Ba2Mg3MnSb4 (space group P3m1) by r2SCAN+rVV10 → average volume per atom 31.6 Å3/atom
KHgAs (space group P6_3/mmc, hexagonal) by r2SCAN+rVV10 → density 6.01 g/cc, energy above the lowest-energy combination of other phases -40 meV/atom, atomization energy per atom 2.02 eV per atom, electronic density of states at the Fermi level N(EF) 0.03 per eV per atom
Tl2MgSc4S8 (space group P2/m, monoclinic) by r2SCAN+rVV10 → density 4.47 g/cc, energy above the lowest-energy combination of other phases 15 meV/atom, atomization energy per atom 5.01 eV per atom
YAl3O6 (space group R3, rhombohedral) by MACE-MPA-0 (machine-learned potential) → wavenumber of the lowest-lying optical phonon at the Brillouin zone centre (negative if imaginary) 160.6 cm⁻¹